Computed values

cobalt aluminide (CoAl) [#166] / WC / unit-cell volume (hexagonal axes) 72.32 Å³ / number of atoms in the cell 6
Ba₄Zr₃Ti(BO₃)₈ [#167] / r²SCAN+rVV10 / unit cell volume (hexagonal axes, 240 atoms) 3046 Å³
LaAu₂ZnSi [#119] / GGA-PBEsol / cell volume 198.3 Å³ / number of formula units Z 2
thallium chloride (TlCl) [#225] / MACE-MPA-0 (machine-learned potential) / unit cell volume 279.8 Å³ / number of atoms in the cell 8
lutetium pyrogermanate (Lu₂Ge₂O₇) [#12] / r²SCAN / conventional cell volume (22 atoms) 298.5 Å³
CsMnSb [#129] / PET-OMat-S (machine-learned potential) / conventional cell volume 214.2 Å³ / number of formula units Z 2
MoAg [#65] / optB88-vdW / unit-cell volume 65.54 Å³ / number of atoms in the cell 4
Zr3As4 [I-43d] / SCAN / cell volume V (28 atoms) 538.2 Å³